formula & symmetry & method & DOS at the Fermi level [per eV per atom] \\
\hline
Ta$_{2}$Co$_{2}$RuIrZn$_{2}$ & P$\bar{4}$m2, no. 115 & DFT (r2SCAN) & 0.28 \\
Sr3Ac2N4 & C2/m & DFT (r2SCAN) & 0.18 \\
BaAuSn$_{2}$ & Cmcm, no. 63 & DFT (r2SCAN) & 0.30 \\
Mg$_{14}$CoNi & Amm2, no. 38 & DFT (r2SCAN) & 0.33 \\